Mg2CdZn2Te5 [I-4m2], nitrogen-on-tellurium substitution, site 2c at 0 0.5 0.25; r2SCAN+rVV10 with HSE06 band edges; E(0/-) - E_VBM: 0.12 eV; E_CBM - E(0/-): 2.21 eV
Ca3SeS2 [P-3m1], S vacancy; DD-RSH-CAM (remark: further charges may be stable); E(2+/+) - E_VBM: 1.81 eV; E_CBM - E(2+/+): 2.02 eV; E(+/0) - E_VBM: 2.85 eV; E_CBM - E(+/0): 0.99 eV